| Formula | Space group | Functional | Remark | Result |
|---|---|---|---|---|
| MoCa2N3 | C2/c, no. 15 | DFT (r2SCAN) | - | magnetic moment per formula unit 0.00 μB |
| FeCr3Nb2 | R-3m, no. 166 | DFT (r2SCAN) | other calculations of this phase find no net moment | total spin moment 3.39 μB per formula unit |
| Al2AgLiSe4 | I-4, no. 82 | DFT (r2SCAN) | - | total magnetic moment 0.00 μB per formula unit |
| Co2YP2 | I4/mmm, no. 139 | r2SCAN+rVV10 | other calculations of this phase find no net moment | total spin moment per formula unit 1.59 μB |
| Na2CrSiO7C | P2_1/m, no. 11 | r2SCAN+U | - | total spin moment per formula unit 2.00 μB |
| MoRbPO5Cl | P4/nmm, no. 129 | DFT (LDA) | other calculations of this phase find no net moment | net magnetic moment 1.00 μB/formula unit |
| Al5GaMn4 | C2/m, no. 12 | r2SCAN+rVV10 | - | magnetic moment per formula unit 11.45 μB |
| CaPo | Fm-3m | r2SCAN+rVV10 | - | total magnetic moment 0.00 μB/formula unit |
| pyrite-type manganese diselenide | - | SCAN | in its own antiferromagnetic order | magnetic moment 0.00 μB/formula unit |
| Ti2HfFeCu3LaO12 | P-1, no. 2 | r2SCAN+U | - | magnetic moment 2.0 μB per formula unit |
| RuCuSe4 | P2_1/c, no. 14 | DFT (r2SCAN) | - | net magnetic moment 0.00 μB/formula unit |
| Ca2Ni3O5 | Immm | PBE+U | another spin order may be lower | net moment per formula unit 5.14 μB |
| hunchunite (PbAu2) | - | DFT (r2SCAN) | - | magnetic moment 0.00 μB/formula unit |
| MnMgO3 | Cmcm, no. 63 | DFT (r2SCAN) | not the ground state | magnetic moment per formula unit 3.0 μB |
| CuGaInO4 | R3m, no. 160 | DFT (PBE) | - | total magnetic moment per formula unit 1.04 μB |
| Zn2Al | P63/mmc | DFT (r2SCAN) | - | net moment 0.00 μB per formula unit |
| Ni3CoZr2Si4 | C222, no. 21 | DFT (PBEsol) | another spin order may be lower | magnetic moment 0.89 μB per formula unit |
| Ni2Co3 | C2/m, no. 12 | DFT (PBEsol) | another spin order may be lower | net magnetic moment 6.19 μB per formula unit |
| SrPtTe | F-43m | DFT (PBE) | - | total spin moment 0.00 μB/formula unit |
| Ag3CoSr4 | R-3m, no. 166 | hybrid DFT (HSE06) | not the ground state | magnetic moment 1.91 μB/formula unit |
| Mn3MgSe4 | P-4m2, no. 115 | DFT (r2SCAN) | - | magnetic moment 0.00 μB/formula unit |
| Mo9Ge | C2/m, no. 12 | DFT (PBEsol) | - | net moment 0.00 μB per formula unit |
| PtCo | Pm-3m, no. 221 | LAK | another spin order may be lower | magnetic moment 2.54 μB per formula unit |
| C14H12Co3N2O12 | P-1, no. 2 | r2SCAN+rVV10 | - | total magnetic moment per formula unit 3.00 μB |
| GaHf3Co4 | Im-3m, no. 229 | DFT (PBEsol) | another spin order may be lower | magnetic moment 1.66 μB/formula unit |
| KVO3 | Pbcn | DFT (r2SCAN) | - | net moment 0.00 μB/formula unit |
| Al2Co3O6 | C2/m, no. 12 | r2SCAN+U | - | net magnetic moment 0.00 μB/formula unit |
| Fe2LiF6 | R3, no. 146 | DFT (r2SCAN) | - | magnetic moment 0.00 μB/formula unit |
| NbSiO4 | P1, no. 1 | r2SCAN+rVV10 | - | total spin moment 0.00 μB per formula unit |
| Co5Rh2Ir | C222_1, no. 20 | DFT (r2SCAN) | another spin order may be lower | magnetic moment 12.91 μB/formula unit |
| AgSr4Ba11O16 | I4/mmm, no. 139 | r2SCAN0 | - | total spin moment 0.00 μB per formula unit |
| UFeNaN3 | P2_1/m, no. 11 | DFT (r2SCAN) | - | total magnetic moment per formula unit 0.00 μB |